{"compound": "monoclinic AuNbI₆", "space_group": "Cc, No. 9", "method": "r2SCAN+rVV10", "volume of the conventional unit cell [Å³]": 1183, "number of atoms in the cell": 32}
{"compound": "rhombohedral FeAl₃O₆", "space_group": "R32, No. 155", "method": "r2SCAN+U", "volume of the conventional unit cell (hexagonal axes) [Å³]": 1070, "number of formula units Z": 12, "volume per atom [Å³]": 8.920}
{"compound": "hexagonal BaPdO₃", "space_group": "P6₃mc, No. 186", "method": "HSE06 hybrid DFT", "volume of the conventional unit cell (Z = 2) [Å³]": 151.3}
{"compound": "orthorhombic Al₆CuNi₅", "space_group": "Immm, No. 71", "method": "SevenNet-0 (machine-learned potential)", "volume of the conventional unit cell (Z = 2) [Å³]": 343.2}
{"compound": "Ta2TiCN2", "space_group": "Pm", "method": "GGA-PBEsol", "volume of the conventional unit cell [Å³]": 66.61, "number of formula units Z": 1}
{"compound": "tetragonal SnCdSe₂", "space_group": "P4/mmm, No. 123", "method": "PET-OMAD-S (machine-learned potential)", "volume of the conventional unit cell [Å³]": 96.53, "number of atoms in the cell": 4, "volume per atom [Å³]": 24.13}
{"compound": "orthorhombic La₂YBiTe₂", "space_group": "Imm2, No. 44", "method": "PET-OMat-S (machine-learned potential)", "volume of the conventional unit cell [Å³]": 401.3, "number of formula units Z": 2}
{"compound": "monoclinic MoIrO₄", "space_group": "P2₁/c, No. 14", "method": "GGA-PBEsol", "volume of the conventional unit cell (12 atoms) [Å³]": 131.2}
{"compound": "CsBH4", "space_group": "F-43m", "method": "SevenNet-0+D3(BJ) (machine-learned potential)", "volume of the conventional unit cell [Å³]": 378.6, "number of formula units Z": 4}
{"compound": "trigonal Al₄AsP₃", "space_group": "P3m1, No. 156", "method": "PET-OMat-S (machine-learned potential)", "volume of the conventional unit cell (8 atoms) [Å³]": 172.1}
{"compound": "monoclinic Ta₆C₅", "space_group": "C2/m, No. 12", "method": "r2SCAN meta-GGA", "volume of the conventional unit cell [Å³]": 263.3, "number of atoms in the cell": 22, "volume per atom [Å³]": 11.97}
{"compound": "monoclinic Y₄InGaN₆", "space_group": "P2/m, No. 10", "method": "r2SCAN meta-GGA", "volume of the conventional unit cell [Å³]": 161.0, "number of formula units Z": 1}